Computed values

According to PBEsol+DMFT, a (100) thin film of Ir8Rh (thickness ≈ 8 Å, indexed as {110} in the underlying cubic cell) has a linear specific heat coefficient γ of 20.988 mJ/(mol K²). According to PBEsol+DMFT, the (11-20) face of rhombohedral Hf2ZrTiN4 [R-3m, No. 166] (4.7 Å thick layer) has a linear specific heat coefficient γ of 12.288 mJ/(mol K²). According to PBEsol+DMFT, monoclinic CaMo2O5 [P21/m, No. 11] has a linear specific heat coefficient γ of 11.408 mJ/(mol K²). At the PBEsol+DMFT level, cubic Ta2WCo [Fm-3m, No. 225] shows a linear specific heat coefficient γ of 18.336 mJ/(mol K²). According to PBEsol+DMFT, cubic Hf2CoMg [F-43m, No. 216] has a linear specific heat coefficient γ of 21.612 mJ/(mol K²). According to PBEsol+DMFT, WNbO4 [I41md] (on the lattice of WVO4) has a linear specific heat coefficient γ of 4.644 mJ/(mol K²). At the PBEsol+DMFT level, tetragonal NbCo3Si2 [P4/mmm, No. 123] shows a linear specific heat coefficient γ of 16.944 mJ/(mol K²). According to PBEsol+DMFT, orthorhombic TiAg [Imma, No. 74] has a linear specific heat coefficient γ of 11.566 mJ/(mol K²). According to PBEsol+DMFT, rhombohedral VRu3Te6 [R-3, No. 148] has a linear specific heat coefficient γ of 12.18 mJ/(mol K²). According to PBEsol+DMFT, rhombohedral Zr2VAl3 [R-3m, No. 166] (uniaxially strained by -1.2% along [0001]) has a linear specific heat coefficient γ of 25.578 mJ/(mol K²). According to PBEsol+DMFT, tetragonal LiTiPtAl [P4/nmm, No. 129] has a linear specific heat coefficient γ of 4.252 mJ/(mol K²). According to PBEsol+DMFT, hexagonal Zr2FeAs2 [P63/mmc, No. 194] has a linear specific heat coefficient γ of 8.390 mJ/(mol K²). According to PBEsol+DMFT, orthorhombic Rh2InP [Pmmn, No. 59] has a linear specific heat coefficient γ of 2.764 mJ/(mol K²). According to PBEsol+DMFT, trigonal PdTeSe [P3m1, No. 156] (superlattice with a 1 + 1 repeat) has a linear specific heat coefficient γ of 3.138 mJ/(mol K²). According to PBEsol+DMFT, hexagonal Ta5NbTe6 [P-62m, No. 189] has a linear specific heat coefficient γ of 22.73 mJ/(mol K²). At the PBEsol+DMFT level, tetragonal HfTiCo2Pd2In2 [P4mm, No. 99] (superlattice with a 1 + 1 repeat) shows a linear specific heat coefficient γ of 36.584 mJ/(mol K²).